Calculations on a neutral chromium vacancy (VCr) in tetragonal BaCr2As2 in I4/mmm, no. 139 (at the Cr-rich extreme) with DFT-r2SCAN yield an unrelaxed E_form of 1.29 eV and a ΔM_tot of 3.4 μB. With r2SCAN+rVV10, we obtain for a film of TiSi2(010) (Fddd) on La2O2Se(0001) (P-3m1), lattice match 3 a smallest cross-interface atomic separation of 1.79 Å and a dipole-induced potential shift at the interface of 1.84 eV. With r2SCAN+rVV10 with HSE06 band edges, we obtain for a magnesium self-interstitial (Mg(i)) in monoclinic Ca5MgTe6 in C2/m, no. 12 (under the most favorable growth conditions for the defect) (remark: further charges may be stable) a ΔE_f(q = +2) with the Fermi energy at the VBM of -1.14 eV, a ΔE_f(q = +1) with the Fermi energy at the VBM of 0.23 eV and a ΔE_f(q = 0) with the Fermi energy at the VBM of 2.53 eV. With DFT-r2SCAN, we obtain for tetragonal MgMoRh2 in P4/mmm, no. 123 an electronic density of states at the Fermi level N(E_F) of 0.62 per eV per atom. Calculations on tetragonal SnGe2SiO8 in P-4, no. 81 with MACE-MPA-0 (machine-learned potential) yield a formation enthalpy of -2.0 eV atom⁻¹. With r2SCAN+rVV10, we obtain for triclinic KTcBr6Cl in P1, no. 1 an E_hull of 103 meV/atom, an E_coh per atom of 2.74 eV atom⁻¹ and a ρ_calc of 3.73 g cm⁻³. With DFT-HSE06, we obtain for Cl on Te's site next to Ga on Cd's site in zinc-blende CdTe in F-43m a metastable E(+/2+) - E_VBM of 1.14 eV, a metastable E_CBM - E(+/2+) of 0.38 eV, a metastable E(0/+) - E_VBM of 0.83 eV and a metastable E_CBM - E(0/+) of 0.68 eV. With DFT-r2SCAN, we obtain for tetragonal HfZrMnCo in P4mm, no. 99 a N(E_F) including spin-orbit coupling of 0.72 per eV per atom and an E_coh with spin-orbit coupling of 5.05 eV atom⁻¹. Calculations on a neutral selenium vacancy (VSe) in tetragonal PdSe in P4_2/m, no. 84 (at the Se-rich extreme) with DFT-r2SCAN yield an unrelaxed E_form of 3.11 eV and a ΔM_tot of 0.0 μB. Calculations on rhombohedral Ba2IrGa in R3m, no. 160 with r2SCAN+rVV10 yield a G of 4 GPa and a Young's modulus of elasticity of 12 GPa. Calculations on a neutral Ta vacancy in TaW7 in Im-3m (Ta-rich) with DFT-r2SCAN yield an unrelaxed E_form of 5.05 eV. Calculations on tetragonal SrLa2S2F4 in I4/mmm, no. 139 with DFT-r2SCAN yield an electron Fröhlich coupling constant of 2.51, an electron polaron binding energy of 112 meV, a polaronic electron mass of 1.1 m0, an α_h of 3.25, an E_bind of the hole polaron of 147 meV and a h⁺ polaron eff. mass of 2.9 m0. With r2SCAN+U, we obtain for groatite (NaCaMn2(HPO4)2(PO4)) (at 300 kelvin) a median mean free path Λ of thermal energy carriers of 19 nm, a median v_g of heat-carrying phonons of 3.1 km s⁻¹ and a median heat-carrier lifetime of 4.7 ps. Calculations on a neutral sulfur vacancy (VS) in tetragonal SiS2 in I-42d, no. 122 (at the S-rich extreme) with DFT-r2SCAN yield an unrelaxed E_form of 3.36 eV and a ΔM_tot of 0.0 μB. With DFT-PBEsol, we obtain for cubic Ti3GeO in Pm-3m, no. 221 a calculated energy band gap of 0.0 eV. With r2SCAN+rVV10, we obtain for tetragonal In2GeTe (101) in I-42d, no. 122 (outermost layer half a layer of In, subsurface Te) a γ_surf of 0.7 J/m^2.